Computed values

Formula  Symmetry  Method  Result
Ba8As2Se5  I4/mmm  r2SCAN+rVV10  cell volume V 1169 Å³; number of formula units Z 2
TaNbRu2  P4/mmm  optPBE-vdW  unit cell volume (4 atoms) 64.32 Å³
Na2UO3  C2/m  r2SCAN+U  unit cell volume (24 atoms) 345.4 Å³
C7H7N3O2S  P-1  r2SCAN+rVV10  unit cell volume 406.0 Å³; number of formula units Z 2
La3IrIn5  P-62m  r²SCAN  unit cell volume (Z = 1) 241.5 Å³
Hf2ZrO  Cc  GGA-PBEsol  volume of the conventional unit cell 271.9 Å³; number of formula units Z 4; volume per atom 16.99 Å³
BaHgAsF  P4/nmm  r²SCAN  cell volume V (8 atoms) 187.3 Å³
rhombohedral GeTe  -  GGA-PBEsol  unit cell volume (hexagonal axes) 157.1 Å³; number of atoms in the cell 6
RhNb2O7  P1  r2SCAN+rVV10  unit cell volume (Z = 2) 229.2 Å³; volume per atom 11.46 Å³
clinopyroxene CaCoSi2O6  -  GGA-PBEsol  unit cell volume 436.3 Å³; number of formula units Z 4
CaWSe4  I41/a  optB88-vdW  cell volume 675.2 Å³; number of atoms in the cell 24
V7Rh  I4/mmm  MACE-MPA-0 (machine-learned potential)  cell volume V 215.1 Å³; number of atoms in the cell 16